DFT results

| crystal | space group | case | method | strongest Raman line between 700 and 1400 cm⁻¹ [cm⁻¹] | scattering efficiency of the strongest Raman line between 700 and 1400 cm⁻¹ [10⁻⁹ per cm and steradian] | scattering efficiency of all the Raman lines between 700 and 1400 cm⁻¹, longitudinal ones aside [10⁻⁹ per cm and steradian] | share of the strongest Raman line between 700 and 1400 cm⁻¹ in the spectrum's area [%] | highest vibration at Γ, without the longitudinal shift [cm⁻¹] |
|---|---|---|---|---|---|---|---|---|
| Lu(H2PO2)3 | R-3 | window: 700 1400 | DFT-PBEsol | 1057 | 98.0 | 293.9 | 11 | 2389 |